When trigonal HfVSe₃Te (P3m1, no. 156) is calculated with vdW-DF2 (remark: another spin order may be lower), the magnetic moment is 1.13 μB/formula unit.

When ZnTiN2 (P3m1) is calculated with r2SCANh, the magnetic moment per formula unit is 0.00 μB.

When monoclinic GaSnTaO₆ (P2₁/c, no. 14) is calculated with r2SCAN+rVV10, the net magnetisation per formula unit is 0.00 μB.

When orthorhombic FeCl₄ (Cmmm, no. 65) is calculated with HSE06, the total spin moment is 0.00 μB per formula unit.

When monoclinic NbCr₂Mn₃Ru₆ (C2/m, no. 12) is calculated with PBEsol (remark: another spin order may be lower), the net moment per formula unit is 13.59 μB.

We ran r2SCAN on monoclinic Na₂TiO₃ (Cc, no. 9) and found that its total spin moment per formula unit is 0.00 μB.

We ran r2SCAN on trigonal Au₃Si₄P₄H (P3m1, no. 156) and found that its total magnetic moment is 0.00 μB/formula unit.

We ran PBEsol+SOC on tetragonal VAu (P4/nmm, no. 129) and found that its total spin moment is 0.41 μB/formula unit.

We ran r2SCAN on hexagonal Ta₃Co₂Ge₃C (P6₃/mcm, no. 193) and found that its magnetic moment is 0.00 μB/formula unit.

We ran r2SCAN on hexagonal HfPd₅ (P-62m, no. 189) and found that its magnetic moment is 0.00 μB per formula unit.

We ran r2SCAN on tetragonal TaV₂In (P4/mmm, no. 123) and found that its net moment is 0.00 μB/formula unit.

When tetragonal UCu₂Ge₂ (P4/nmm, no. 129) is calculated with rev-vdW-DF2 (remark: another spin order may be lower), the total magnetic moment is 2.24 μB per formula unit.

When BaCoTeO6 (P312) is calculated with r2SCAN+U, the total spin moment is 0.00 μB/formula unit.

When IrRuPt2O8 (Immm) is calculated with LDA, the total spin moment per formula unit is 0.11 μB.

We ran r2SCAN on orthorhombic Li₆GeSi₂O₉ (Cmc2₁, no. 36) and found that its net magnetic moment is 0.00 μB/formula unit.

When Co4SnSb12 (Im-3) is calculated with r2SCAN, the net magnetic moment is 0.00 μB/formula unit.

We ran LDA on tetragonal Fe₅Ir (P4/mmm, no. 123) and found that its magnetic moment is 10.90 μB/formula unit.

We ran WC on tetragonal Fe₆GaTl (P4/mmm, no. 123) (remark: another spin order may be lower) and found that its total magnetic moment is 14.31 μB per formula unit.

We ran HSE06 on rhombohedral NaRaSeF (R-3m, no. 166) and found that its total magnetic moment per formula unit is 0.00 μB.

When trigonal VSn₂Pt₂S₁₀ (P-3m1, no. 164) is calculated with PBE0 (remark: another spin order may be lower), the total spin moment is 1.00 μB per formula unit.

When CsDyZnSe3 (Cmcm) is calculated with r2SCAN (remark: 4f moments left out), the total magnetic moment per formula unit is 0.00 μB.

When Ni3AlSn (R-3m) is calculated with r2SCAN, the total magnetic moment per formula unit is 0.00 μB.

When triclinic K₃SbS₂F₄ (P-1, no. 2) is calculated with r2SCAN, the net magnetisation is 0.00 μB per formula unit.

When rhombohedral BiBO₃ (R-3c, no. 167) is calculated with r2SCAN, the total magnetic moment per formula unit is 0.00 μB.